First-principles data

Crystal, Symmetry, Theory, CIE 1976 lightness, Color coordinate a*, b*, C*_ab
orthorhombic La3Si5, Cmcm, r2SCAN meta-GGA, 74, -1, -1, 1